Simulation summary

FeSbS (space group P21/c), (001) surface, ending in Sb over S; r2SCAN meta-GGA; specific surface energy: 1.11 J/m²
Ag4HgSi2S7 (space group Cc), (010) surface; r2SCAN meta-GGA; specific surface energy: 0.38 J/m²
La2 O5 Si1 (space group P2$_{1}$/c), (100) surface; r2SCAN meta-GGA; specific surface energy: 0.93 J/m²
Ba1 Hg1 (space group Pm$\bar{3}$m), (100) surface, half a layer of Hg termination above Ba; r2SCAN meta-GGA; specific surface energy: 0.61 J/m²